* cubic perovskite CaSnO3 in Pm-3m: WC volume of the conventional unit cell 66.33 Å³, number of formula units Z 1